Computed values

Tb5V2O12 [P-1] was studied in hybrid DFT (HSE06) (remark: 4f moments left out), where its maximum absolute local magnetic moment on V (atomic-sphere integration) equals 0.40 μ_B. Within HSE06 with spin–orbit coupling, holes in TeO2 [P-1] is found to have a Seebeck coefficient at 300 K and a carrier concentration of 1e+18 cm⁻³ of 716 μV/K, a Seebeck coefficient at 300 K and a carrier concentration of 1e+19 cm⁻³ of 518 μV/K, a Seebeck coefficient at 300 K and a carrier concentration of 1e+20 cm⁻³ of 322 μV/K and a Seebeck coefficient at 300 K and a carrier concentration of 1e+21 cm⁻³ of 139 μV/K.